formula	space group	theory	result
intermetallic CrVPt2Cd2	Cm, no. 8	DFT (PBE)	volume of the conventional unit cell (Z = 2) 240.5 Å³
Ru4HgPb	P-6m2	MACE-MPA-0 (machine-learned potential)	volume of the conventional unit cell (Z = 1) 98.75 Å³
antifluorite Na2S	Fm-3m	DFT (PBEsol)	volume of the conventional unit cell (Z = 4) 275.6 Å³
hafnium tantalum nitride Hf2Ta3N4	P-3m1, no. 164	r2SCAN meta-GGA	volume of the conventional unit cell (Z = 1) 107.6 Å³
C22H26N4O4	P-1, no. 2	r2SCAN+rVV10	volume of the conventional unit cell (Z = 1) 487.2 Å³
chromium manganese oxide CrMn2O6	Cmce, no. 64	PBE+D3(BJ)	volume of the conventional unit cell (Z = 4) 395.0 Å³; volume per atom 10.97 Å³
Ti4Ta3CrN6	C2/m	r2SCAN meta-GGA	volume of the conventional unit cell 305.0 Å³; number of atoms in the cell 28
Y4Po3Te	Pm-3m	rev-vdW-DF2	volume of the conventional unit cell 248.2 Å³; number of atoms in the cell 8; volume per atom 31.03 Å³
BiSiAsO5	P-1	r2SCAN meta-GGA	volume of the conventional unit cell (16 atoms) 289.8 Å³; volume per atom 18.11 Å³
CdZn2SSe2	Imm2, no. 44	PBE0-1/3	volume of the conventional unit cell (12 atoms) 283.6 Å³
indium gallium aluminum arsenide InGaAlAs3	Cm, no. 8	MACE-MPA-0 (machine-learned potential)	volume of the conventional unit cell 305.1 Å³; number of formula units Z 2
cobalt ruthenium silicide CoRuSi4	I4_1/amd, no. 141	DFT (PBEsol)	volume of the conventional unit cell 326.9 Å³; number of formula units Z 4
LiGeTaO5	P2_1/c, no. 14	r2SCAN+rVV10	volume of the conventional unit cell 404.8 Å³; number of formula units Z 4
intermetallic TiMo	Amm2, no. 38	DFT (PBEsol)	volume of the conventional unit cell (16 atoms) 248.1 Å³
lead silicide PbSi7	P3m1, no. 156	PET-OMAD-S (machine-learned potential)	volume of the conventional unit cell (8 atoms) 176.1 Å³
cadmium uranium ruthenium oxide Cd2URuO8	Cmmm, no. 65	r2SCAN meta-GGA	volume of the conventional unit cell 319.2 Å³; number of formula units Z 2
scandium manganese boride ScMnB2	Pnma, no. 62	r2SCAN meta-GGA	volume of the conventional unit cell (16 atoms) 171.4 Å³; volume per atom 10.71 Å³
Ta2MoS2Se4	P3m1	rev-vdW-DF2	volume of the conventional unit cell 191.1 Å³; number of atoms in the cell 9; volume per atom 21.23 Å³
intermetallic RhCo3	P6_3/mmc, no. 194	r2SCAN meta-GGA	volume of the conventional unit cell 93.17 Å³; number of atoms in the cell 8
Pb4SSe3	Pmmm, no. 47	DFT (PBEsol)	volume of the conventional unit cell 221.9 Å³; number of atoms in the cell 8; volume per atom 27.73 Å³
barium ruthenium rhodium germanide Ba2RuRhGe2	P-4m2, no. 115	BEEF-vdW	volume of the conventional unit cell (Z = 1) 166.2 Å³; volume per atom 27.71 Å³
iridium nickel silicide IrNiSi	P4_2/mmc, no. 131	HSE06 hybrid DFT	volume of the conventional unit cell 80.46 Å³; number of formula units Z 2
intermetallic BaSrAgZn	R3m, no. 160	HSE06 hybrid DFT	volume of the conventional unit cell (hexagonal axes) 470.5 Å³; number of atoms in the cell 12
wurtzite MgO	P6_3mc, no. 186	SevenNet-0 (machine-learned potential)	volume of the conventional unit cell (4 atoms) 48.97 Å³
GeGa2Te4	I-4m2, no. 119	DFT (PBE)	volume of the conventional unit cell (14 atoms) 391.6 Å³
Ga2TeSe	P6_3mc, no. 186	HSE06+D3	volume of the conventional unit cell (8 atoms) 210.1 Å³
C14H22N8O12	P-1	r2SCAN+rVV10	volume of the conventional unit cell 499.5 Å³; number of formula units Z 1
LaScGa	P4/nmm	r2SCAN meta-GGA	volume of the conventional unit cell (Z = 2) 160.6 Å³
hafnium zirconium oxide HfZr3O8	I-42m, no. 121	PBE0	volume of the conventional unit cell (24 atoms) 267.4 Å³
intermetallic Re2RuRh2	R3m, no. 160	r2SCAN meta-GGA	volume of the conventional unit cell (hexagonal axes, Z = 3) 210.8 Å³
potassium cobalt selenide KCo4Se4	Cmmm, no. 65	r2SCAN meta-GGA	volume of the conventional unit cell (18 atoms) 411.8 Å³
yttrium nickel silicide YNiSi	P4/nmm, no. 129	HSE06 hybrid DFT	volume of the conventional unit cell 106.1 Å³; number of atoms in the cell 6